HfB2O5 (P2_1/c) by PBEsol, harmonic -> upper bound over lower bound of the lowest phononic bandgap from DFT-PBEsol (taken as 1 without a gap) 1.02, phonon zero-point energy (ZPE) with the PBEsol functional 109.8 meV/atom, vibrational contribution to the entropy at T = 298 K from DFT-PBEsol 88.8 J/(mol K)
D03 Fe3Co by r2SCAN, quasi-harmonic to first order, at constant pressure, with the electrons' part, if any -> r2SCAN isobaric heat capacity at room temperature 92.4 J/(mol K)
Hf4CoP (P4/mcc), (101) surface, 4.0 Å film by PBEsol+DMFT -> electronic specific-heat coefficient γ 12.900 mJ/(mol K²)
HfTi2Se (Cmcm) by r2SCAN meta-GGA -> convex hull distance ΔE_hull 0.0 meV/atom, crystal binding energy relative to isolated atoms 5.29 eV atom⁻¹, N(E_F) 0.57 per eV per atom, bare linear specific-heat coefficient γ_b 5.40 mJ/(mol K²), volumetric mass density 8.44 g/cc, formation energy with SOC -0.728 eV atom⁻¹
Sc3Al5O12 (Ia-3d), element: Sc by a learned potential, harmonic, on a structure that the potential relaxed and DFT didn't -> first phononic band gap edge ratio from a machine-learned interatomic potential (upper/lower, 1 when there is no gap) 1.07, zero-point energy from a machine-learned potential 85.8 meV/atom, MLIP vibrational entropy S_vib at 298 K 264 J/(mol K), MLIP-predicted mean scandium phonon frequency 259 cm^-1, 1D u_rms (Sc, 298 K, ML potential) 0.065 angstrom
Sr3Au4Al4 (I-43m) by r2SCAN meta-GGA -> convex hull distance ΔE_hull 2 meV/atom, crystal binding energy relative to isolated atoms 3.73 eV atom⁻¹, N(E_F) 0.76 per eV per atom, bare linear specific-heat coefficient γ_b 19.6 mJ/(mol K²), volumetric mass density 7.46 g/cc, formation energy with SOC -0.716 eV atom⁻¹
Ni50Y50 glass by r2SCAN meta-GGA (remark: a learned potential made the glass) -> vibrational entropy S_vib at room temperature 4.81 k_B per atom, zero-point vibrational energy 23.9 meV/atom
ZrP2 (P4/nmm) by r2SCAN meta-GGA -> convex hull distance ΔE_hull 39 meV/atom, crystal binding energy relative to isolated atoms 5.20 eV atom⁻¹, N(E_F) 0.32 per eV per atom, bare linear specific-heat coefficient γ_b 2.25 mJ/(mol K²), volumetric mass density 5.02 g/cc; vs measured: ZrP2 (phase not stated): density = 5.1 g/cm³ (orthorhombic)
Ca2STe (R-3m) by DFT (PBEsol) -> wavenumber of the lowest-lying optical phonon at the Brillouin zone centre (negative if imaginary) 127.0 cm^-1, orientation-averaged linear thermal expansion coefficient α_L(300 K) 15.07 ×10⁻⁶ K⁻¹, in-plane (⊥ c) coefficient of linear thermal expansion at room temperature 16.08 ×10⁻⁶ K⁻¹, c-axis coefficient of thermal expansion (CTE) at room temperature 13.05 ×10⁻⁶ K⁻¹, macroscopic Grüneisen parameter at room temperature 1.504, isobaric heat capacity at room temperature 96.60 J/(mol K)
LaAuZnGe2 (I-4m2) by r2SCAN meta-GGA -> convex hull distance ΔE_hull 27 meV/atom, crystal binding energy relative to isolated atoms 3.91 eV atom⁻¹, N(E_F) 0.25 per eV per atom, bare linear specific-heat coefficient γ_b 2.90 mJ/(mol K²), volumetric mass density 8.94 g/cc, formation energy with SOC -0.601 eV atom⁻¹
CdAs2 (I4_122) by PET-OMAD-S (machine-learned potential) -> wavenumber of the lowest-lying optical phonon at the Brillouin zone centre (negative if imaginary) 46.10 cm^-1, orientation-averaged linear thermal expansion coefficient α_L(300 K) 6.949 ×10⁻⁶ K⁻¹, macroscopic Grüneisen parameter at room temperature 0.521, isobaric heat capacity at room temperature 71.79 J/(mol K), standard entropy at 298.15 K 122.40 J/(mol K)
amorphous N55Si45 at 2.443 g/cm³ by r2SCAN+rVV10 (remark: a learned potential made the glass) -> vibrational entropy S_vib at room temperature 1.31 k_B per atom, zero-point vibrational energy 104 meV/atom
Zr2NiGe2 (C2/m) by r2SCAN meta-GGA -> convex hull distance ΔE_hull 18 meV/atom, crystal binding energy relative to isolated atoms 5.60 eV atom⁻¹, N(E_F) 0.58 per eV per atom, bare linear specific-heat coefficient γ_b 6.80 mJ/(mol K²), volumetric mass density 7.62 g/cc
Ge23Si6Se71 glass by r2SCAN+rVV10 (remark: a learned potential made the glass) -> vibrational entropy S_vib at room temperature 4.70 k_B per atom, zero-point vibrational energy 30.6 meV/atom
CsMn4Cl9 (I4_1/a) by r2SCAN+U+rVV10 -> C_v(50 K) 122 J/(mol K), C_v(100 K) 234 J/(mol K), C_v(200 K) 311 J/(mol K), C_v(298 K) 330 J/(mol K), C_v(600 K) 344 J/(mol K), C_v(1000 K) 347 J/(mol K)
Ba2SrSeO6 (Fm-3m) by PET-OMAD-S (machine-learned potential) -> wavenumber of the lowest-lying optical phonon at the Brillouin zone centre (negative if imaginary) 53.66 cm^-1, orientation-averaged linear thermal expansion coefficient α_L(300 K) 11.85 ×10⁻⁶ K⁻¹, macroscopic Grüneisen parameter at room temperature 1.729, isobaric heat capacity at room temperature 205.6 J/(mol K), standard entropy at 298.15 K 246.8 J/(mol K)